r2SCAN+rVV10 predicts that tetragonal MnCuTlTe2 [No. 119] has an absolute value of the spin moment μS at the Mn site (SOC included) of 4.11 Bohr magnetons.

r2SCAN gives Ca3MgU2N6 [C2/m] an absolute value of the spin moment μS at the U site (SOC included) of 0.77 Bohr magnetons.

r2SCAN+U predicts that Cs2TlWF6 [Fm-3m] has an absolute value of the spin moment μS at the W site (SOC included) of 1.48 Bohr magnetons and a total spin moment M_spin with spin–orbit coupling (SOC) of 2.96 μB per formula unit.

r2SCAN+rVV10 predicts that monoclinic PuThNa2Se4 [No. 10] has an absolute value of the spin moment μS at the Pu site (SOC included) of 4.97 Bohr magnetons.

r2SCAN predicts that tetragonal Ir2NiW [No. 139] has an absolute value of the spin moment μS at the Ni site (SOC included) of 0.00 Bohr magnetons and a total spin moment M_spin with spin–orbit coupling (SOC) of 0.00 μB per formula unit.

r2SCAN+rVV10 gives tetragonal Bi5InSr8 [No. 82] an absolute value of the spin moment μS at the In site (SOC included) of 0.62 Bohr magnetons and a total spin moment M_spin with spin–orbit coupling (SOC) of 2.09 μB per formula unit.

r2SCAN predicts that Pd5Au [Cmmm] has an absolute value of the spin moment μS at the Pd site (SOC included) of 0.25 Bohr magnetons and a total spin moment M_spin with spin–orbit coupling (SOC) of 1.19 μB per formula unit.